Computed values

Task: estimate the r2SCAN result for Cs2In2(Te4O10)(TeO3)2 in P-1.
Answer: closest Te–O contact distance 1.86 angstrom, closest In–O contact distance 2.16 angstrom and closest Cs–O contact distance 2.99 angstrom

Task: estimate the r2SCAN result for HfRh2 in Pnma.
Answer: closest Hf–Rh contact distance 2.66 angstrom

Q: What does r2SCAN give for TiRh3Zn2 in P4/mmm?
A: The closest Rh–Zn contact distance is 2.58 angstrom and the closest Ti–Rh contact distance is 2.61 angstrom.

Q: What does r2SCAN+rVV10 give for MoO2(NO3)2 in P21/c?
A: The closest N–O contact distance is 1.18 angstrom and the closest Mo–O contact distance is 1.67 angstrom.

Task: estimate the r2SCAN+rVV10 result for SiTeI in C2/m.
Answer: Si–Si nearest-neighbor distance 2.34 angstrom, closest Si–I contact distance 2.44 angstrom and closest Si–Te contact distance 2.54 angstrom

Task: estimate the r2SCAN+rVV10 result for CdGa4Sb4S in R3m.
Answer: closest Ga–S contact distance 2.31 angstrom, closest Cd–S contact distance 2.63 angstrom and closest Ga–Sb contact distance 2.63 angstrom

Task: estimate the r2SCAN result for Sc6Co2Bi in Immm.
Answer: Co–Co nearest-neighbor distance 2.19 angstrom, closest Sc–Co contact distance 2.44 angstrom and closest Sc–Bi contact distance 2.95 angstrom

Q: What does r2SCAN+rVV10 give for Na2LiNpBr6 in R3?
A: The closest Li–Br contact distance is 2.70 angstrom, the closest Na–Br contact distance is 2.87 angstrom and the closest Np–Br contact distance is 2.87 angstrom.

Task: estimate the r2SCAN+U result for TlCoTc2O8 in C2/m.
Answer: closest Tc–O contact distance 1.72 angstrom, closest Co–O contact distance 1.98 angstrom and closest Tl–O contact distance 2.86 angstrom

Task: estimate the r2SCAN result for Zr6PtIn in Pm-3.
Answer: Zr–Zr nearest-neighbor distance 2.68 angstrom, closest Zr–Pt contact distance 3.07 angstrom and closest Zr–In contact distance 3.11 angstrom

Q: What does r2SCAN+rVV10 give for V(SO4)2Cl in C2/m?
A: The closest S–O contact distance is 1.41 angstrom, the closest V–O contact distance is 1.91 angstrom and the closest Cl–O contact distance is 2.92 angstrom.

Q: What does r2SCAN give for Ti8CoGa2 in Immm?
A: The closest Ti–Co contact distance is 2.35 angstrom, the closest Ti–Ga contact distance is 2.76 angstrom and the Ti–Ti nearest-neighbor distance is 2.81 angstrom.

Task: estimate the r2SCAN result for Hf2MnPd in P4/mmm.
Answer: closest Hf–Mn contact distance 2.73 angstrom and closest Hf–Pd contact distance 2.86 angstrom

Q: What does r2SCAN give for Ba2Ca3Ga2 in C2/m?
A: The closest Ca–Ga contact distance is 3.20 angstrom and the closest Ba–Ga contact distance is 3.54 angstrom.

Q: What does r2SCAN give for NbCoAuZn in P4mm?
A: The closest Co–Zn contact distance is 2.50 angstrom, the closest Nb–Co contact distance is 2.64 angstrom and the closest Au–Zn contact distance is 2.76 angstrom.

Task: estimate the r2SCAN result for La3C3Cl2 in P2_1/c.
Answer: C–C nearest-neighbor distance 1.33 angstrom, closest La–C contact distance 2.43 angstrom and closest La–Cl contact distance 2.94 angstrom

Task: estimate the r2SCAN result for Y2Sc5Ni3 in Cmc2_1.
Answer: closest Sc–Ni contact distance 2.56 angstrom and closest Y–Ni contact distance 2.90 angstrom

Task: estimate the r2SCAN result for K2PbO3 in Cmc2_1.
Answer: closest Pb–O contact distance 2.03 angstrom and closest K–O contact distance 2.66 angstrom

Task: estimate the r2SCAN+rVV10 result for Rb2Zn2AsP in P-6m2.
Answer: closest Zn–As contact distance 2.39 angstrom, closest Zn–P contact distance 2.39 angstrom and closest Rb–Zn contact distance 3.58 angstrom

Q: What does r2SCAN give for Rb2TaTe3O12 in R-3m?
A: The closest Te–O contact distance is 1.93 angstrom, the closest Ta–O contact distance is 1.98 angstrom and the closest Rb–O contact distance is 3.15 angstrom.

Q: What does r2SCAN give for Mg2ZnGa in P4/mmm?
A: The closest Mg–Ga contact distance is 2.91 angstrom and the closest Mg–Zn contact distance is 2.91 angstrom.

Task: estimate the r2SCAN result for Ta2Pd5Pt5 in C2/m.
Answer: Pt–Pt nearest-neighbor distance 2.71 angstrom, closest Ta–Pt contact distance 2.71 angstrom, closest Ta–Pd contact distance 2.74 angstrom and closest Pd–Pt contact distance 2.75 angstrom

Task: estimate the r2SCAN result for CrFe2Pd6 in Fmmm.
Answer: closest Fe–Pd contact distance 2.60 angstrom and closest Cr–Pd contact distance 2.63 angstrom

Task: estimate the r2SCAN result for CaAg4Al4 in I4/m.
Answer: closest Ag–Al contact distance 2.56 angstrom and closest Ca–Ag contact distance 3.34 angstrom